DFT results

formula	symmetry	system	functional	adsorption energy of H by BEEF-vdW [eV]	adsorption energy of S by BEEF-vdW [eV]	adsorption energy of H less that of S by BEEF-vdW [eV]
Li₂Pd₅Si	Pbam	(201) slab	BEEF-vdW, on RPBE's structures	-0.46	-1.67	1.21